PBEsol gives rhombohedral Pb3MgSe2Te2 (R3m, no. 160) a volume of the unit cell (hexagonal axes, Z = 3) of 693.0 Å³ and a volume per atom of 28.88 Å³.